Simulation summary

PBEsol+DMFT run on CrPt [P4/mmm, No. 123] finished: electronic heat capacity coefficient γ = 21.04 mJ/(mol K²)